Computed values

Q: What does DFT (r2SCAN) give for YScMg$_{4}$Zn$_{2}$ (P-4m2)?
A: The L* value is 78, the a* coordinate in CIELAB color space is 1, the b* coordinate in CIELAB colour space is 1 and the chroma C* is 1.

Task: estimate the DFT (r2SCAN) result for HfPdCuAl (P-6m2).
Answer: L* value 73, a* coordinate in CIELAB color space -1, b* coordinate in CIELAB colour space 2 and chroma C* 2